Computed values

PbFeCr₂F₈ (space group P1̄, no. 2)
functional: r2SCAN+U
net spin moment: 0.3 μB per atom

silver tantalate (space group R3c, no. 161)
functional: hybrid DFT (HSE06)
ΔH_f: -2.1 eV/atom

Ni₅PtAl₂ (space group Pbam, no. 55)
functional: DFT (r2SCAN)
electric field gradient V_zz at Al: 0.38 ×10²¹ V/m²
asymmetry parameter of the electric field gradient at Al: 0.59
modulus of the aluminum nuclear quadrupole coupling e²Qq/h: 1.34 MHz
highest-frequency Al NQR line: 0.378 MHz

C6H5FN2 (space group P-1)
functional: mTASK
calculated minimum direct band gap: 4.472 eV

YRh₃Si₂ (space group Imma, no. 74)
functional: DFT (r2SCAN)
bare conduction-electron plasma energy E_p: 2.72 eV
lowest principal unscreened plasma frequency: 1.89 eV
ħω of the lowest plasmon: 19.23 eV
solar absorptance at zero transmittance: 46 %
visible light transmittance of a 10 nm film: 24 %
spectral width of the hyperbolic regime: 0.00 eV

Cd₄S₃Te (space group Pm, no. 6)
functional: PET-OMat-S (machine-learned potential)
Voigt–Reuss–Hill shear modulus: 15.63 GPa
Young's modulus E in the Hill approximation: 42.18 GPa
Poisson's ratio (Hill): 0.350
polycrystalline P-wave velocity: 3.713 km s⁻¹
isotropic aggregate V_S: 1.785 km s⁻¹
Debye temperature from elastic wave velocities: 195.6 K

RbLiTeO4 (space group I-4)
functional: AM05
remark: doubtful
directionally averaged hole effective mass (harmonic mean): 4.180 m_0

Ba2YTaO6 (space group I4/m), Ta on Y's site
functional: r2SCAN with HSE06 band edges
ZPL position for hole capture by a center of charge +1: 4.62 eV
reorganisation energy λ for hole capture by a centre of charge +1: 1.13 eV
average phonon energy for hole capture in charge state +1: 73 meV
lower limit on the Huang–Rhys factor for hole capture by a center of charge +1: 15.4
classical energy barrier for hole capture by multiphonon emission at charge +1: 2.70 eV
peak photon energy emitted if hole capture by the +1 charge state is radiative: 3.49 eV

Na₃Bi₃US₈ (space group R3̄m, no. 166)
functional: hybrid DFT (HSE06)
calculated band gap: 2.2 eV

FrFeVF₆ (space group Imma, no. 74)
functional: r2SCAN+U
magnitude of the Fe spin magnetic moment with spin-orbit coupling: 3.44 Bohr magnetons
magnitude of the V spin magnetic moment with spin-orbit coupling: 1.53 Bohr magnetons

CaMg₈Rh₄ (space group I4/mmm, no. 139), palladium-for-rhodium substitution, 25% Pd-doped
functional: DFT (r2SCAN)
cell parameter a: 9.172 Å
c-axis lattice parameter: 5.761 Å
average distance from the impurity site to the 10 nearest atoms: 2.807 Å
ΔV/V (per-atom volumes): 1.036 %

Sr₃Co₂TiO₉ (space group C2, no. 5)
functional: r2SCAN+U
net spin moment: 0.4 μB per atom

Pm₂SCl₂ (space group R3̄m, no. 166)
functional: rev-vdW-DF2
sliding energy barrier: 1.34 meV/Å²
interlayer sliding barrier (at the harder gap if there are two): 1.34 meV/Å²

Mo₂Al₈Si (space group C2/m, no. 12)
functional: DFT (r2SCAN)
bare plasma frequency ω_pl: 3.01 eV
r.m.s. Fermi speed: 3.88 ×10⁵ m/s
ρ_0 × λ: 23.2 ×10⁻¹⁶ Ω m²
minimum plasma energy ħω_p: 2.61 eV
ω_p,max: 3.61 eV
resistivity–mean free path product along the best axis: 18.2 ×10⁻¹⁶ Ω m²

PdS₂/MoSeTe van der Waals heterostructure
functional: HSE06 with r2SCAN's spin-orbit shift
calculated E_g(MoSeTe): 1.59 eV
calculated E_g(PdS₂): 2.21 eV

CeRu₂Si₂ (space group I4/mmm, no. 139)
functional: r2SCAN+rVV10
ΔH_f: -0.9 eV/atom

C14H23NOSi (space group P-1)
functional: r2SCAN+rVV10 shifted to the HSE06 gap
lowest photon energy with direct absorption coefficient α_dir ≥ 1 μm⁻¹: 6.88 eV
calculated optical absorption onset relative to E_g: 0.40 eV
lowest photon energy with direct absorption coefficient α_dir ≥ 10 μm⁻¹: 7.34 eV
absorption coefficient at 589 nm from direct transitions: 0.00 per μm
limiting efficiency of a 0.5-micrometre-thick solar cell based on the direct absorption spectrum: 0.0 %

titanium diselenide (space group Fd3̄m, no. 227)
functional: DFT (r2SCAN)
ΔH_f: -1.3 eV/atom

Na₂LiBr₃ (space group C2/m, no. 12)
functional: hybrid DFT (HSE06)
calculated band gap: 5.7 eV

Ta₂PtPd (space group Cmmm, no. 65), (001) plane strained biaxially by +0.5%
functional: DFT (r2SCAN)
minimum optical phonon frequency ω_min at the Γ point (imaginary modes negative): 60.29 cm^-1

CdHg6SeS6 (space group Imm2)
functional: DFT (r2SCAN)
bulk modulus B_0: 57 GPa

La₂Ru₂Si₂B (space group C2/m, no. 12)
functional: DFT (r2SCAN)
modulus of the ruthenium nuclear quadrupole coupling e²Qq/h: 24.7 MHz
highest-frequency Ru NQR line: 6.80 MHz
electric field gradient V_zz at Si: 3.96 ×10²¹ V/m²
asymmetry parameter of the electric field gradient at Si: 0.96
electric field gradient V_zz at B: -1.89 ×10²¹ V/m²
asymmetry parameter of the electric field gradient at B: 0.18

Cs2TcBr6 (space group Fm-3m), (110) surface, 7.4 Å film
functional: DFT (r2SCAN)
E_surf: 0.1 J m⁻²

HfMn₂ (space group R3̄m, no. 166)
functional: DFT (r2SCAN)
bulk modulus B_0: 68 GPa